First-principles data

formula & symmetry & method & remark & result \\
\hline
RbTiH4 & P4/mmm, tetragonal & r2SCAN & - & total magnetic moment 0.00 μB/formula unit \\
Sc6Sb5Se & C2/m, monoclinic & r2SCAN & - & net magnetic moment 0.00 μB per formula unit \\
ScSbSi2S6 & R3, rhombohedral & r2SCAN+rVV10 & - & magnetic moment 0.00 μB/formula unit \\
RuTlF6 & R-3m, rhombohedral & r2SCAN & other calculations of this phase find no net moment & magnetic moment per formula unit 3.00 μB \\
CaGd3SbO4 & Cm, monoclinic & PBE & - & total spin moment 0.00 μB per formula unit \\
LiYCu2P2 & P-3m1 & r2SCAN & - & total magnetic moment per formula unit 0.00 μB \\
Ba3PdO & R-3c & r2SCAN+rVV10 & - & net magnetic moment 0.00 μB/formula unit \\
trimanganese tetroxide & C2/c, monoclinic & r2SCAN+U & - & magnetic moment per formula unit 0.00 μB \\
GGG & P-3m1, trigonal & r2SCAN & - & total magnetic moment per formula unit 0.00 μB \\
CsMnTiBr6 & P3m1, trigonal & r2SCAN+U+rVV10 & the magnetic order is undecided & total spin moment per formula unit 0.00 μB \\
GeSeS & P21/c & HSE06 & - & total magnetic moment per formula unit 0.00 μB \\
LaCoNb2O7Br & P4/mmm, tetragonal & AM05 & another spin order may be lower & net magnetic moment 3.02 μB per formula unit \\
Mg6GeTe8 & P-42m, tetragonal & r2SCAN+rVV10 & - & net magnetic moment 0.00 μB/formula unit \\
BaCdVO4 & I4mm, tetragonal & LDA & another spin order may be lower & total magnetic moment per formula unit 0.77 μ_B \\
Ca2La3Ge3 & P6_3/mcm, hexagonal & PBEsol & the magnetic order is undecided & magnetic moment 0.65 μB/formula unit \\
Ga9As8N & P1, triclinic & r2SCAN+rVV10 & - & total magnetic moment per formula unit 0.00 μB \\
V6GaSn & Pm-3 & r2SCAN & - & total moment μ_tot 0.00 μB per formula unit \\
HfZnSi & I4/mmm, tetragonal & r2SCAN & - & total magnetic moment 0.00 μB per formula unit \\
Li2Mg3Si2 & R3m, rhombohedral & r2SCAN & - & total spin moment 0.00 μB per formula unit \\
CaInAlTe4 & P4/nbm, tetragonal & r2SCAN+rVV10 & - & total magnetic moment per formula unit 0.00 μ_B \\
Sr4BiS2 & Cmcm, orthorhombic & r2SCAN+rVV10 & - & total magnetic moment 0.00 μB per formula unit \\
KPdCrF6 & P4_2/mmc, tetragonal & r2SCAN+U & - & total magnetic moment 5.00 μB per formula unit \\
Y2MgSiO6 & P2_1/c, monoclinic & r2SCAN0 & - & total spin moment per formula unit 0.00 μB \\
K2TlVCl6 & P-1, triclinic & r2SCAN+U+rVV10 & - & net magnetic moment 0.00 μB per formula unit \\
CrTi2Te4 & C2/m & r2SCAN & - & net moment 6.00 μB/formula unit \\
CdFeO3 & P-1, triclinic & r2SCAN+U & - & total spin moment 0.00 μB per formula unit \\
AgCu2PSe4 & I-42m, tetragonal & HSE06 & - & total spin moment 0.00 μB/formula unit \\
KCuPS4 & I-4, tetragonal & WC & doubtful: the run may have ended in a false, metastable or unconverged electronic or spin state & magnetic moment 0.00 μB/formula unit \\
MoTeS & Pnma, orthorhombic & r2SCAN+D4 & - & total spin moment 0.00 μB per formula unit \\
CsCl-type TiCo & - & PBE & - & total spin moment 0.87 μB/formula unit \\
FeSnNi6 & P4/mmm, tetragonal & rSCAN & another spin order may be lower & total spin moment per formula unit 5.63 μB \\
Rb2PuSbTe4 & P2/m, monoclinic & r2SCAN+rVV10 & - & total spin moment 0.00 μB per formula unit \\